DFT results

According to DFT (r2SCAN), cubic TiRh2Ga in Fm-3m, No. 225 has a calculated band gap of 0.00 eV.
According to DFT (r2SCAN), tetragonal YSc4Pd5 in P4/mmm, No. 123 has a calculated band gap of 0.00 eV.
At the hybrid DFT (HSE06) level, defect chalcopyrite CdAl2S4 in I-4, No. 82 shows a calculated band gap of 3.94 eV. Measurements on it find a band gap of 4.2 eV (tetragonal, approximate).
According to hybrid DFT (HSE06), monoclinic CdSnS2 in C2/m, No. 12 (under biaxial strain of -2.4% in the (001) plane) has a calculated band gap of 0.38 eV.
At the DFT (r2SCAN) level, orthorhombic Ni3Cu3Te in Amm2, No. 38 shows a calculated band gap of 0.00 eV.
At the WC level, trigonal NaTlAu2Te2 in P-3m1, No. 164 shows a calculated band gap of 0.00 eV.
At the WC level, BaRhSnGe2 in I4mm shows a calculated band gap of 0.00 eV.
According to hybrid DFT (HSE06), monoclinic Mn5Fe in Cm, No. 8 (under biaxial strain of +0.8% in the (100) plane) has a calculated band gap of 0.00 eV.